DFT results

Formula; Symmetry; Theory; Average Y Bader charge [e]; Average Pt Bader charge [e]; Average Zn Bader charge [e]
monoclinic Zn2Pt4Y3; C2/m, #12; DFT-r2SCAN; 1.82; -1.45; 0.18